DFT-HSE06 run on Hf3Pt2NiAl3 intermetallic (space group P-62m) finished: unit cell volume = 151.2 Å³, number of formula units Z = 1, volume per atom = 16.80 Å³
PET-OMat-S (machine-learned potential) run on indium gallium phosphide (InGaP2) (space group P3m1) finished: unit-cell volume = 94.59 Å³, number of formula units Z = 1, volume per atom = 23.65 Å³
DFT-PBEsol run on cesium thallium titanium chloride (CsTlTiCl6) (space group P3m1) finished: unit cell volume = 250.0 Å³, number of atoms in the cell = 9
DFT-r2SCAN run on PdCuAg (space group I4mm) finished: conventional cell volume = 87.12 Å³, number of formula units Z = 2
DFT-PBE run on cesium tantalum telluride (Cs3TaTe4) (space group P-421c) finished: cell volume = 815.5 Å³, number of atoms in the cell = 16, volume per atom = 50.97 Å³
r2SCAN+rVV10 run on FeAl intermetallic (space group Imma) finished: cell volume V (Z = 4) = 101.1 Å³
CHGNet 0.3.0+D3(BJ) (machine-learned potential) run on C18H4F4N4S4 (space group P-1) (remark: doubtful: it relaxed to a cell whose proportions differ from the given one's by over 8%) finished: unit cell volume = 402.4 Å³, number of formula units Z = 1
r2SCAN+SOC run on YAgZn2 intermetallic (space group Fm-3m) finished: unit-cell volume (Z = 4) = 292.4 Å³, volume per atom = 18.27 Å³
DFT-r2SCAN run on Pr2AgAu (space group P21/m) finished: unit cell volume = 215.8 Å³, number of atoms in the cell = 8
PET-MAD-S 1.6 (machine-learned potential) run on MgHf2B6 (space group P6/mmm) finished: unit cell volume = 87.59 Å³, number of atoms in the cell = 9
PET-OMAD-S+D3(BJ) (machine-learned potential) run on Al2CaS4 (space group Fd-3m) finished: unit-cell volume = 1127 Å³, number of atoms in the cell = 56, volume per atom = 20.12 Å³
DFT-r2SCAN run on CuAlSn2 intermetallic (space group P21) finished: unit cell volume (Z = 20) = 1944 Å³
r2SCAN+rVV10 run on InHf2GeTe2 (space group P63/mmc) finished: unit-cell volume = 304.2 Å³, number of atoms in the cell = 12
PET-OMAD-S (machine-learned potential) run on In2AlAsSb2 (space group Imm2) finished: cell volume = 364.8 Å³, number of formula units Z = 2
PET-OMat-S (machine-learned potential) run on YScCu2 (space group Fm-3m) finished: conventional cell volume = 305.3 Å³, number of atoms in the cell = 16
revPBE+D3 run on Th3P4-type La3Se4 finished: volume of the conventional unit cell = 714.0 Å³, number of atoms in the cell = 28
PET-OMAD-S (machine-learned potential) run on Y3ScNi4Bi4 (space group P-43m) finished: cell volume V = 255.0 Å³, number of atoms in the cell = 12
DFT-PBE run on tantalum niobium sulfide (TaNbS5) (space group Pm) finished: volume of the conventional unit cell (7 atoms) = 173.3 Å³
r2SCAN+rVV10 run on CrMnAsF (space group Pmmn) finished: cell volume V = 826.6 Å³, number of atoms in the cell = 56
DFT-PBEsol run on cobalt rhodium antimonide (Co3RhSb8) (space group P1) finished: cell volume V (Z = 1) = 241.1 Å³
DFT-r2SCAN run on yttrium lutetium oxide (YLu3O8) (space group Cm) finished: conventional cell volume = 295.2 Å³, number of atoms in the cell = 24
DFT-r2SCAN run on scandium hafnium nitride (Sc4HfN5) (space group Immm) finished: unit cell volume = 227.8 Å³, number of atoms in the cell = 20, volume per atom = 11.39 Å³
PW91 run on In5AsSb4 (space group R3m) finished: cell volume V (hexagonal axes) = 1064 Å³, number of formula units Z = 3
r2SCAN+rVV10 run on bismuth oxide (Bi2O3) (space group Cmc21) finished: unit cell volume (Z = 4) = 345.4 Å³, volume per atom = 17.27 Å³
DFT-PBEsol run on Sc8Te3Se5 (space group Imm2) finished: conventional cell volume = 688.8 Å³, number of formula units Z = 2
OFR2 run on Ni2HfGa intermetallic (space group Fm-3m) finished: volume of the unit cell (Z = 4) = 216.2 Å³
MACE-MPA-0 (machine-learned potential) run on IrAsO4 (space group I41md) finished: volume of the unit cell (24 atoms) = 261.1 Å³
DFT-PBEsol run on mercury zinc telluride (HgZnTe2) (space group P3m1) finished: cell volume V = 124.8 Å³, number of formula units Z = 1
PET-MAD-S 1.6 (machine-learned potential) run on Ge2Si3 (space group C2/c) finished: cell volume = 422.5 Å³, number of formula units Z = 4
DFT-r2SCAN run on Tl2HgSiSe4 (space group I-42m) finished: unit-cell volume = 443.2 Å³, number of atoms in the cell = 16
MACE-MPA-0+D3(BJ) (machine-learned potential) run on gallium indium oxide (GaInO3) (space group C2/m) finished: unit cell volume (Z = 4) = 234.6 Å³
HSEsol run on Cu2HgSnTe4 (space group I-42m) finished: unit cell volume = 468.5 Å³, number of formula units Z = 2, volume per atom = 29.28 Å³